CuGa5Te8 (P-42m, #111), temperature: 300 K
functional: r²SCAN+rVV10
phononic part of the thermal conductivity for heat flow along the crystallographic a axis: 5.1 W/m·K
lattice thermal conductivity along the b axis: 5.1 W/m·K
lattice thermal conductivity along the c axis: 4.0 W/m·K

Y3In3ZrTe8 (R-3m)
functional: r2SCAN meta-GGA
lowest optical phonon frequency at Γ (imaginary shown as negative): 34.87 1/cm

Dy(HCO2)3 (R3m, #160)
functional: r2SCAN meta-GGA
Dy-projected ⟨ω_ph⟩: 129 1/cm
H-projected ⟨ω_ph⟩: 1683 1/cm
C-projected ⟨ω_ph⟩: 921 1/cm
O-projected ⟨ω_ph⟩: 498 1/cm

Ta4AlB10 (P6/mmm, #191)
functional: r2SCAN meta-GGA
Fermi-level DOS projected onto Ta 5d orbitals (per eV per Ta atom): 0.56
Fermi-level DOS projected onto Al 3p orbitals (per eV per Al atom): 0.031
Fermi-level DOS projected onto B 2p orbitals (per eV per B atom): 0.089

MnCo4Al3 (Pmmm)
functional: r2SCAN meta-GGA
C11: 246 GPa
C12: 115 GPa
C13: 122 GPa
C22: 349 GPa
C23: 59.8 GPa
C33: 360 GPa

C6H3Cl3O (P21/c, #14)
functional: r²SCAN+rVV10
electron occupation of the 2p subshell per carbon atom: 2.6
occupied C 2p band center relative to the valence band maximum: -5.29 eV
electron occupation of the 1s subshell per hydrogen atom: 0.6
occupied H 1s band center relative to the valence band maximum: -6.56 eV
electron occupation of the 2p subshell per oxygen atom: 4.6
occupied O 2p band center relative to the valence band maximum: -5.41 eV

La2Cu3AgSn4 (P-4m2)
functional: r2SCAN meta-GGA
atomic volume: 22 Å3/atom

SiSeS (Ima2, #46)
functional: r²SCAN and r²SCAN+rVV10
maximum Pockels coefficient r_max: 0.45 pm/V
largest product of the cubed refractive index and the Pockels coefficient: 3.29 pm/V
largest n³r divided by the dielectric constant along the field: 0.79 pm/V

Pb3Te2S (Immm, #71)
functional: HSE06 hybrid DFT
calculated band-gap energy: 0.9 eV

zinc-blende GaBi
functional: G₀W₀@HSE06 with spin-orbit coupling
E_inv (G0W0, negative for inverted bands): -1.87 eV
energy margin of the topological classification (G0W0): 1.87 eV

alpha-Al2O3, boron substitutional on aluminum, Δμ at the growth limit of lowest defect ΔH_f
functional: r²SCAN with HSE06 band edges
ΔH_f (E_F = E_VBM + E_g/2): 2.17 eV

GaSi2PO2N4 (I-42d)
functional: HISS
calculated HISS band gap: 5.59 eV
calculated E_g^dir − E_g (HISS): 0.65 eV

NiRhGa2 (P4/mmm)
functional: r2SCAN meta-GGA
absorption cross section per unit volume of a small sphere in water from 400 to 700 nm: 18 μm²/μm³
absorption cross section per unit volume of a small sphere in water from 700 to 1350 nm: 7.4 μm²/μm³

CaSnSe3 (R-3, #148)
functional: r²SCAN+rVV10
formation enthalpy: -1.1 eV atom⁻¹

NaYCd2O4 (I4/mmm)
functional: r2SCAN meta-GGA
formation enthalpy: -2.1 eV atom⁻¹

orthorhombic CaHfO3, holes
functional: r²SCAN+SOC
thermopower at 900 K for a doping level of 1e+18 cm⁻³: 833 μV/K
thermopower at 900 K for a doping level of 1e+19 cm⁻³: 634 μV/K
thermopower at 900 K for a doping level of 1e+20 cm⁻³: 437 μV/K
thermopower at 900 K for a doping level of 1e+21 cm⁻³: 248 μV/K

Cu2SiSe3 (Cc), +3% biaxial strain in the (100) plane
functional: LC-ωPBE
calculated min. direct gap: 5.845 eV
median of the optical transition energies: 10.22 eV

SrVF6 (Fm-3m, #225)
functional: PET-OMat-S (machine-learned potential)
bulk modulus B: 49 GPa

Sr4PdGa (C2/c, #15)
functional: r2SCAN meta-GGA
magnetization M: 0.1 μB per atom

CuInGeSe4 (I-4), Ge on In's site
functional: HSE06 hybrid DFT
(+1/0) level relative to the valence band maximum: 1.32 eV
(+1/0) level's depth below the conduction band minimum: 0.41 eV
(0/-1) level relative to the valence band maximum: 1.45 eV
(0/-1) level's depth below the conduction band minimum: 0.29 eV

Ti2NbRh3 (P4/mmm, #123)
functional: r2SCAN meta-GGA
average Bader charge of Ti: 1.46 e
average Bader charge of Nb: 1.01 e
average Bader charge of Rh: -1.31 e

RbAg2TiF8 (P-1, #2)
functional: r2SCAN meta-GGA
average electron effective mass: 5.60 m₀

K2HfSi3O9 (P63/m)
functional: HSE06 hybrid DFT
high-frequency dielectric constant: 2.58
lowest optical phonon frequency at Γ: 73 1/cm
highest Γ-point phonon frequency including LO–TO splitting: 1168 1/cm

MnPtP (P4/nmm, #129)
functional: GGA-PBEsol
average DOS within approximately ±0.2 eV of the Fermi level: 0.605 states/eV per atom
spin polarisation in the vicinity of the Fermi level: -40.27 %
largest local spin magnetic moment μ_spin: 2.163 μB
magnetocrystalline anisotropy energy E_MCA (positive favors an easy axis): -0.317 meV atom⁻¹
magnetocrystalline anisotropy constant K (K > 0 for an easy axis): -3.745 MJ/m³
orbital part of the moment on the most strongly magnetic element: 0.015 μB

post-perovskite CaSnO3, -1% [100] uniaxial strain
functional: r2SCAN meta-GGA
lowest optical phonon frequency at Γ (imaginary shown as negative): 90.97 1/cm
mean electronic dielectric constant ε_∞: 3.899
zero-frequency electronic refractive index (directional average): 1.975

As2S2.833O0.167 (P21/c, #14), random alloy
functional: r²SCAN+rVV10
mixing enthalpy: 19.1 meV atom⁻¹
mixing enthalpy interaction parameter: 0.607 eV per shared site
density: 3.43 g/cm^3
deviation from Vegard's law, (V − V_Vegard)/V_Vegard: 1.7 %

Ba16Ni15MnO32 (P2/m)
functional: r²SCAN+U
density: 6.00 g/cm^3
energy relative to competing phases: 42 meV atom⁻¹

Y4MgRu2Cu (R-3m, #166)
functional: r2SCAN meta-GGA
average Bader charge of Y: 1.42 e
average Bader charge of Mg: 1.08 e
average Bader charge of Ru: -2.78 e
average Bader charge of Cu: -1.20 e

TaRu2Cu (I-4m2, #119)
functional: r2SCAN meta-GGA
basal-plane ρλ: 9.032 10⁻¹⁶ Ω m²
ρ_0 × λ (∥ c): 11.19 10⁻¹⁶ Ω m²

PtSn4(010) surface (Ccce, #68), terminated by 2 Sn, with Pt beneath
functional: r2SCAN meta-GGA
Sn surface-atom displacement along the outward normal, referenced to the slab center: -0.07 Å

ordered Hg0.25Zn0.75S (Pmn21, #31)
functional: HSE06 hybrid DFT
calculated smallest direct gap: 2.41 eV

Rb3(SeO4)F (P-43m)
functional: r2SCAN meta-GGA
atomic volume: 21 Å3/atom